With r2SCAN meta-GGA, we obtain for IrBaGe<sub>3</sub> [#107] an intensity reflection coefficient at 450 nm of 42 %, an intensity reflection coefficient at 550 nm of 48 %, an intensity reflection coefficient at 633 nm of 57 % and an intensity reflection coefficient at 650 nm of 59 %.